crystal	space group	method	remark	result
R-3c Ga₂O₃(01-12) with an I4/m Nb₅Te₄(110) overlayer	-	r2SCAN+rVV10 with HSE06 band edges	this method failed a lab check: a barrier's change between two metals on one substrate	φBn 0.55 eV; φBp 4.09 eV
Zn2TeSe	P-4m2	HSE06 + spin-orbit coupling	-	number density of carriers of each sign without doping at 900 K 3.1e+14 per cm³